BaSrGe2 (Pmmn, no. 59)
functional: DFT-PBE
net magnetic moment: 0.00 μB per formula unit

RbKSn2O3 (R-3m, no. 166)
functional: DFT-HSE06
net magnetic moment: 0.00 μB per formula unit

Rb2Te2 (Pbam, no. 55)
functional: r2SCAN+rVV10
net magnetic moment: 0.00 μB per formula unit

RbNiO2 (I-42d)
functional: DFT-r2SCAN
net magnetic moment: 0.00 μB per formula unit